First-principles data

According to r2SCAN+U, CrMg2O8V3 in R-3 has an rms thermal displacement of O atoms parallel to c at 298 K of 0.069 Å and an rms displacement of O perpendicular to c at 298 K of 0.070 Å. At the MEAM (force field) level, MoPd4 in I4/m shows a lowest optical phonon frequency at Γ (imaginary shown as negative) of 122.7 1/cm. As measured, CuGaTe2 (I-42d) has a Young's modulus of 60.4 GPa (chalcopyrite, ultrasound). At the r2SCAN+rVV10 level, chalcopyrite CuGaTe2 in I-42d shows a shear modulus of 28 GPa and a Young's modulus E of 73 GPa. According to DFT (r2SCAN), Sr2Ir4Ge3As in P-4m2 has an atomic volume of 19 Å³/atom. According to HSE06+BSE, BaNa2S2 in P-3m1 has a lowest direct exciton binding energy of 0.572 eV, a lowest bright exciton energy of 3.567 eV and a n at 589 nm including e–h interaction of 2.299. At the DFT (r2SCAN) level, AuGa2PdSr in I-4m2 shows a Sr 4d PDOS at EF (states/eV/Sr atom) of 0.36, a Pd 4d PDOS at EF (states/eV/Pd atom) of 0.23, an Au 5d PDOS at EF (states/eV/Au atom) of 0.11, a Ga 4s PDOS at EF (states/eV/Ga atom) of 0.066 and a Ga 4p PDOS at EF (states/eV/Ga atom) of 0.48. Experimentally, unstrained AlP (F-43m) has a zone-centre TO phonon of 54.6 meV (300 K). According to DFT (r2SCAN), zinc-blende AlP (+1% uniaxial strain along [110]) (remark: without LO-TO splitting) has a highest-frequency Γ mode without LO–TO splitting of 440 1/cm. According to DFT (r2SCAN), F4MgPd in Cmmm has a magnetic ordering temperature in the mean-field approximation of 44 K and a Curie–Weiss temperature of 2.6 K. At the DFT (r2SCAN) level, Ba3Ir2Zn in P2_1/c shows an atomic volume of 31 Å³/atom. At the DFT (r2SCAN) level, AgMo4 in I4/m shows an atomic volume of 16 Å³/atom. According to r2SCAN+rVV10 shifted to the HSE06 gap, inverse perovskite Ba3GeO in Pnma has a calculated absorption onset energy minus bandgap of 0.06 eV, a direct optical absorption onset E_onset at 10 μm⁻¹ of 1.18 eV, an α at 589 nm (direct transitions only) of 49 per μm and a limiting efficiency of a 0.5-micrometre-thick solar cell based on the direct absorption spectrum of 17.9 %. According to DFT (r2SCAN), Ba2HN in R-3m has an electronic part of the relative permittivity (εel) of 5.98, an ionic part of the relative permittivity of 69.3, a n of 2.44, a birefringence Δn of 0.142, a reflectivity below the band gap of 0.176 and an electronic polarizability αe of 14.3 Å³ per formula unit. At the r2SCAN+U level, MnCrSnO6 in P42nm shows an rms thermal displacement of Mn atoms parallel to c at 298 K of 0.049 Å, an rms displacement of Mn perpendicular to c at 298 K of 0.053 Å, an rms thermal displacement of Cr atoms parallel to c at 298 K of 0.049 Å, an rms displacement of Cr perpendicular to c at 298 K of 0.056 Å, an rms thermal displacement of Sn atoms parallel to c at 298 K of 0.049 Å and an rms displacement of Sn perpendicular to c at 298 K of 0.056 Å. At the DFT (r2SCAN) level, AlLa2Zn in Pmm2 shows a C11 of 65.1 GPa, a C12 of 30.5 GPa, a C13 of 36.7 GPa, a C22 of 52.7 GPa, a C23 of 26.9 GPa and a C33 of 87.1 GPa. At the r2SCAN+rVV10 level, Cl6I2Li3Pa in C2/m shows a formation energy relative to the convex hull of 66 meV/atom, an energy of cohesion of 3.73 eV per atom, a crystal density of 3.68 g/cm³ and a spin-orbit-corrected formation energy per atom of -1.858 eV per atom. At the DFT (r2SCAN) level, Ba3O9PdTe2 in P-3m1 shows an electric field gradient Vzz at Te of -3.34 ×10²¹ V/m² and a η of the EFG at Te of 0.00.